Calculations on p-type conduction in Al2Se3TeZn (space group P1, No. 1) with HSE06+SOC yield a Seebeck coefficient at 900 K (doping 1e+18 per cm³) of 726 μV/K, a Seebeck coefficient at 900 K (doping 1e+19 per cm³) of 528 μV/K, a Seebeck coefficient at 900 K (doping 1e+20 per cm³) of 331 μV/K and a Seebeck coefficient at 900 K (doping 1e+21 per cm³) of 146 μV/K.

With HSE06+SOC, we obtain for holes in Ba2ScSbO6 (space group Fm-3m) a Seebeck coefficient at 900 K (doping 1e+18 per cm³) of 841 μV/K, a Seebeck coefficient at 900 K (doping 1e+19 per cm³) of 643 μV/K, a Seebeck coefficient at 900 K (doping 1e+20 per cm³) of 445 μV/K and a Seebeck coefficient at 900 K (doping 1e+21 per cm³) of 247 μV/K.

With r2SCAN+SOC, we obtain for free carriers (electrons) in ClHg2P3 (space group C2/c, No. 15) a Seebeck coefficient at 900 K (doping 1e+18 per cm³) of -588 μV/K, a Seebeck coefficient at 900 K (doping 1e+19 per cm³) of -392 μV/K, a Seebeck coefficient at 900 K (doping 1e+20 per cm³) of -211 μV/K and a Seebeck coefficient at 900 K (doping 1e+21 per cm³) of -108 μV/K.

Calculations on free carriers (electrons) in sodalite-type Al6O12SeSr4 with r2SCAN+SOC yield a Seebeck coefficient at 900 K (doping 1e+18 per cm³) of -524 μV/K, a Seebeck coefficient at 900 K (doping 1e+19 per cm³) of -327 μV/K and a Seebeck coefficient at 900 K (doping 1e+20 per cm³) of -147 μV/K.

With HSE06+SOC, we obtain for electrons in Ta2NiRuSn2 (space group I-42d) a Seebeck coefficient at 900 K (doping 1e+18 per cm³) of -232 μV/K, a Seebeck coefficient at 900 K (doping 1e+19 per cm³) of -400 μV/K, a Seebeck coefficient at 900 K (doping 1e+20 per cm³) of -249 μV/K and a Seebeck coefficient at 900 K (doping 1e+21 per cm³) of -94 μV/K.

With HSE06+SOC, we obtain for free carriers (electrons) in AuInO2 (space group R-3m, No. 166) a Seebeck coefficient at 900 K (doping 1e+18 per cm³) of -409 μV/K, a Seebeck coefficient at 900 K (doping 1e+19 per cm³) of -332 μV/K and a Seebeck coefficient at 900 K (doping 1e+20 per cm³) of -153 μV/K.

Calculations on free carriers (electrons) in Bi2ILuO4 (space group P4/mmm, No. 123) with r2SCAN+SOC yield a Seebeck coefficient at 900 K (doping 1e+18 per cm³) of -476 μV/K, a Seebeck coefficient at 900 K (doping 1e+19 per cm³) of -282 μV/K and a Seebeck coefficient at 900 K (doping 1e+20 per cm³) of -112 μV/K.

Calculations on free carriers (electrons) in ordered HgGeAs0.5P1.5 (space group C2, No. 5) with HSE06+SOC yield a Seebeck coefficient at 900 K (doping 1e+18 per cm³) of -238 μV/K and a Seebeck coefficient at 900 K (doping 1e+19 per cm³) of -116 μV/K.

Calculations on p-type conduction in AgCuIn2Te4 (space group I-42m, No. 121) with HSE06+SOC yield a Seebeck coefficient at 900 K (doping 1e+18 per cm³) of 45 μV/K, a Seebeck coefficient at 900 K (doping 1e+19 per cm³) of 378 μV/K, a Seebeck coefficient at 900 K (doping 1e+20 per cm³) of 211 μV/K and a Seebeck coefficient at 900 K (doping 1e+21 per cm³) of 82 μV/K.

With r2SCAN+SOC, we obtain for p-type conduction in orthorhombic O5TiY2 (space group Pnma, No. 62) a Seebeck coefficient at 900 K (doping 1e+18 per cm³) of 782 μV/K, a Seebeck coefficient at 900 K (doping 1e+19 per cm³) of 583 μV/K, a Seebeck coefficient at 900 K (doping 1e+20 per cm³) of 385 μV/K and a Seebeck coefficient at 900 K (doping 1e+21 per cm³) of 186 μV/K.

With r2SCAN+SOC, we obtain for p-type conduction in ZnO (zinc(II) oxide) (space group P6_3mc, No. 186) (remark: The undoped crystal's own electrons and holes change the coefficient by 10 μV/K or more up to 10¹⁸ per cm³ at 900 K, and the second set's often at heavier doping and lower temperature too. Those values hang on the gap, and on giving electrons and holes the same relaxation time. r2SCAN usually makes a gap too narrow) a Seebeck coefficient at 900 K (doping 1e+18 per cm³) of 716 μV/K, a Seebeck coefficient at 900 K (doping 1e+19 per cm³) of 604 μV/K, a Seebeck coefficient at 900 K (doping 1e+20 per cm³) of 408 μV/K and a Seebeck coefficient at 900 K (doping 1e+21 per cm³) of 220 μV/K.

Calculations on p-type conduction in BeCd3Se4 (space group P-43m, No. 215) with r2SCAN+SOC yield a Seebeck coefficient at 900 K (doping 1e+18 per cm³) of 765 μV/K, a Seebeck coefficient at 900 K (doping 1e+19 per cm³) of 566 μV/K, a Seebeck coefficient at 900 K (doping 1e+20 per cm³) of 370 μV/K and a Seebeck coefficient at 900 K (doping 1e+21 per cm³) of 187 μV/K.

With r2SCAN+SOC, we obtain for electrons in MgZn2Te3 (space group Cc) a Seebeck coefficient at 900 K (doping 1e+18 per cm³) of -446 μV/K, a Seebeck coefficient at 900 K (doping 1e+19 per cm³) of -265 μV/K and a Seebeck coefficient at 900 K (doping 1e+20 per cm³) of -170 μV/K.

With r2SCAN+SOC, we obtain for free carriers (electrons) in ordered Sr0.75Ca0.25Se (space group P4/mmm, No. 123) a Seebeck coefficient at 900 K (doping 1e+18 per cm³) of -634 μV/K, a Seebeck coefficient at 900 K (doping 1e+19 per cm³) of -436 μV/K, a Seebeck coefficient at 900 K (doping 1e+20 per cm³) of -243 μV/K and a Seebeck coefficient at 900 K (doping 1e+21 per cm³) of -82 μV/K.

Calculations on electrons in Ag2ZnSnTe2S2 (space group Fmm2) with r2SCAN+SOC (remark: The undoped crystal's own electrons and holes change the coefficient by 10 μV/K or more up to 10¹⁹ per cm³ at 300 K, up to 10²⁰ at 600 K and up to 10²⁰ at 900 K, and the second set's often at heavier doping and lower temperature too. Those values, of which some even have their sign reversed, hang on the overlap, and on giving electrons and holes the same relaxation time. r2SCAN can close a real gap. HSE06 gives these bands a gap of 0.24 eV) yield a Seebeck coefficient at 900 K (doping 1e+18 per cm³) of 7 μV/K, a Seebeck coefficient at 900 K (doping 1e+19 per cm³) of -1 μV/K, a Seebeck coefficient at 900 K (doping 1e+20 per cm³) of -63 μV/K and a Seebeck coefficient at 900 K (doping 1e+21 per cm³) of -79 μV/K.

Calculations on free carriers (electrons) in O9P2Ti2 (space group P-1, No. 2) with r2SCAN+SOC (remark: The electrons are so heavy that they may hop rather than move in bands, which the calculation assumes) yield a Seebeck coefficient at 900 K (doping 1e+18 per cm³) of -889 μV/K, a Seebeck coefficient at 900 K (doping 1e+19 per cm³) of -691 μV/K, a Seebeck coefficient at 900 K (doping 1e+20 per cm³) of -493 μV/K and a Seebeck coefficient at 900 K (doping 1e+21 per cm³) of -294 μV/K.

With r2SCAN+SOC, we obtain for p-type conduction in Cr2MgO8Sr (space group P-3m1, No. 164) a Seebeck coefficient at 900 K (doping 1e+18 per cm³) of 763 μV/K, a Seebeck coefficient at 900 K (doping 1e+19 per cm³) of 565 μV/K, a Seebeck coefficient at 900 K (doping 1e+20 per cm³) of 368 μV/K and a Seebeck coefficient at 900 K (doping 1e+21 per cm³) of 181 μV/K.

Calculations on holes in SbAsTeSe2 (space group R3m) with r2SCAN+SOC (remark: The undoped crystal's own electrons and holes change the coefficient by 10 μV/K or more up to 10¹⁹ per cm³ at 600 K and up to 10²⁰ at 900 K, and the second set's often at heavier doping and lower temperature too. Those values hang on the gap, and on giving electrons and holes the same relaxation time. r2SCAN usually makes a gap too narrow. HSE06 gives these bands a gap of 0.32 eV) yield a Seebeck coefficient at 900 K (doping 1e+19 per cm³) of 131 μV/K, a Seebeck coefficient at 900 K (doping 1e+20 per cm³) of 269 μV/K and a Seebeck coefficient at 900 K (doping 1e+21 per cm³) of 116 μV/K.

With HSE06+SOC, we obtain for free carriers (electrons) in Rb2Cr2O7 (rubidium dichromate) (space group C2/c, No. 15) (remark: The electrons are so heavy that they may hop rather than move in bands, which the calculation assumes) a Seebeck coefficient at 900 K (doping 1e+18 per cm³) of -854 μV/K, a Seebeck coefficient at 900 K (doping 1e+19 per cm³) of -655 μV/K, a Seebeck coefficient at 900 K (doping 1e+20 per cm³) of -456 μV/K and a Seebeck coefficient at 900 K (doping 1e+21 per cm³) of -257 μV/K.

With r2SCAN+SOC, we obtain for free carriers (electrons) in SmF3 (samarium(III) fluoride) (space group Pnma, No. 62) a Seebeck coefficient at 900 K (doping 1e+18 per cm³) of -812 μV/K, a Seebeck coefficient at 900 K (doping 1e+19 per cm³) of -614 μV/K, a Seebeck coefficient at 900 K (doping 1e+20 per cm³) of -415 μV/K and a Seebeck coefficient at 900 K (doping 1e+21 per cm³) of -218 μV/K.

With HSE06+SOC, we obtain for electrons in K2AuBi (space group Cmcm) a Seebeck coefficient at 900 K (doping 1e+18 per cm³) of -589 μV/K, a Seebeck coefficient at 900 K (doping 1e+19 per cm³) of -396 μV/K, a Seebeck coefficient at 900 K (doping 1e+20 per cm³) of -219 μV/K and a Seebeck coefficient at 900 K (doping 1e+21 per cm³) of -100 μV/K.

Calculations on holes in In2SiS3 (space group P-1) with r2SCAN+SOC yield a Seebeck coefficient at 900 K (doping 1e+18 per cm³) of 694 μV/K, a Seebeck coefficient at 900 K (doping 1e+19 per cm³) of 497 μV/K, a Seebeck coefficient at 900 K (doping 1e+20 per cm³) of 301 μV/K and a Seebeck coefficient at 900 K (doping 1e+21 per cm³) of 118 μV/K.

With r2SCAN+SOC, we obtain for electrons in Pb3O4 (space group P42/mbc) a Seebeck coefficient at 900 K (doping 1e+18 per cm³) of -523 μV/K, a Seebeck coefficient at 900 K (doping 1e+19 per cm³) of -328 μV/K and a Seebeck coefficient at 900 K (doping 1e+20 per cm³) of -150 μV/K.

Calculations on holes in ZnAl2Te3Se (space group P1) with HSE06+SOC yield a Seebeck coefficient at 900 K (doping 1e+18 per cm³) of 677 μV/K, a Seebeck coefficient at 900 K (doping 1e+19 per cm³) of 480 μV/K, a Seebeck coefficient at 900 K (doping 1e+20 per cm³) of 292 μV/K and a Seebeck coefficient at 900 K (doping 1e+21 per cm³) of 135 μV/K.